First-principles data

* Mg2Si2AsP3 in C2: r²SCAN with spin–orbit coupling undoped conductivity σ divided by scattering time τ at 900 K 0.00033 ×10¹⁸ per Ω m s
* BaPt in P6_3/mmc: HSE06 with spin–orbit coupling undoped conductivity σ divided by scattering time τ at room temperature 92 ×10¹⁸ per Ω m s, undoped conductivity σ divided by scattering time τ at 600 K 99 ×10¹⁸ per Ω m s, undoped conductivity σ divided by scattering time τ at 900 K 110 ×10¹⁸ per Ω m s
* Ti4Ni3Zn in R-3m: r2SCAN ⟨V_Bader⟩(Ti) 10.6 Å³, ⟨V_Bader⟩(Ni) 17.6 Å³, ⟨V_Bader⟩(Zn) 15.8 Å³
* Ra2MgBr6 in P2_1/c: r²SCAN+rVV10 V/N 33.5 A^3/atom
* VZrInAl in P4mm: PBEsol DOS within ~0.2 eV of E_F 0.695 states/eV per atom
* Co2AlO4 in Imma: r²SCAN+U ΔH_f -2.07 eV atom⁻¹
* Zr8CO3 in C2/m: r2SCAN modulus of elasticity in shear 88.7 GPa, E 225 GPa, transverse contraction ratio 0.27, theoretical density 6.67 g/cm3, bulk modulus B 161 GPa, universal anisotropy 0.88
* Sr2Cu3O5 in Cmmm: r²SCAN+U highest Γ-point phonon frequency without LO–TO splitting 600 cm^-1, relative contribution of the strongest band to the total infrared intensity 29 %, IR intensity of the strongest mode 1636 km/mol per formula unit, ΣI_IR/V (all modes) 43.13 km/mol per Å³, frequency of the most intense IR-active mode 553 cm^-1
* ML MoSi2N4 contacted by rhenium(0001): r²SCAN+rVV10 with HSE06 band edges (remark: this method failed a lab check: a barrier's change between two contacts, against spectra) Schottky barrier Φ_n 0.313 eV, Schottky barrier Φ_p 2.06 eV
* Rb4NpF10 in I4/m: r²SCAN+U density of states at the Fermi level 0.52 per eV per atom
* Au4In in Imma: PET-OMat-S (machine-learned potential) lowest Γ-point phonon frequency excluding acoustic modes (imaginary reported as negative) 11.67 cm^-1
* Dion–Jacobson RbSr2Nb3O10: HSE06 theoretical E_g 2.99 eV